First-principles data

formula & symmetry & case & functional & remark & static permittivity & experimental value \\
\hline
Sr$_{4}$Sb$_{6}$O$_{19}$ & I23 & - & r²SCAN & - & 11 & - \\
ordered Cs$_{0.5}$Rb$_{0.5}$MgCl$_{3}$ & Fm$\bar{3}$m & - & LDA & - & 9 & - \\
Rh2O3(II)-type In$_{2}$O$_{3}$ & - & under biaxial strain of +4.5% in the (001) plane, other dimensions fixed & r²SCAN & doubtful & 18 & - \\
kononovite (NaMg(SO$_{4}$)F) & - & - & r²SCAN & - & 9 & - \\
P$_{2}$Se$_{3}$ & P2$_{1}$/c & - & r2SCAN and r2SCAN+rVV10 & - & 9 & - \\
NaInSi2O6 & C2/c & - & r²SCAN & - & 7 & - \\
ordered Mg$_{0.5}$Zn$_{0.5}$S$_{0.75}$Te$_{0.25}$ & Amm2 & under uniaxial strain of -1.2% in the [010] direction & r²SCAN & - & 8 & - \\
K$_{2}$Ga$_{3}$ & I4/mmm & - & r²SCAN & - & 19 & - \\
olivine LiMgPO$_{4}$ & - & - & r²SCAN & - & 7 & static permittivity 6.4 (ceramic, microwave, sintered at 950 C for 2 h) \\
LuInV$_{2}$O$_{8}$ & I$\bar{4}$ & - & r2SCAN+D3(BJ)-ATM & - & 17 & - \\
Sr$_{3}$FeO$_{4}$F & I4/mcm & - & r2SCAN+U and HSE06 & - & 24 & - \\
MnPS$_{3}$ & R$\bar{3}$ & - & PBEsol+U & - & 9 & - \\
KTlRe$_{2}$O$_{8}$ & P$\bar{1}$ & - & r²SCAN & - & 7 & - \\
NaCl-type MgSe & - & - & GGA-PBEsol & - & 17 & - \\
MgCdZnSe$_{3}$ & Imm2 & - & GGA-PBEsol & doubtful & 9 & - \\
Ca$_{3}$Ti$_{2}$O$_{7}$ & Imm2 & - & r²SCAN & - & 76 & Ca3Ti2O7 (Cmc21): static permittivity 55 (ceramic, 298 K, at 1 MHz) \\
Gd$_{2}$WO$_{6}$ & P2/c & - & r2SCAN and HSE06 & - & 21 & - \\
Li$_{2}$CeN$_{2}$ & P$\bar{3}$m1 & - & r²SCAN & - & 28 & - \\
MgMoN$_{2}$ & P6$_{3}$/mmc & sheared by +6.75% between the [0001] and [11$\bar{2}$0] axes & r²SCAN & - & 16 & - \\
BaNiIrO$_{6}$ & P312 & - & r2SCAN+U and HSE06 & - & 14 & - \\
YAgSe2 & C2/m & +0.5% biaxial strain in the (010) plane & r²SCAN & - & 14 & - \\
La$_{2}$ZnCrO$_{6}$ & P$\bar{1}$ & - & r2SCAN+U and HSE06 & - & 36 & - \\
AgPbCl$_{3}$ & Pm & - & r²SCAN & - & 13 & - \\
RbPbIrH$_{6}$ & P3m1 & - & r²SCAN & - & 20 & - \\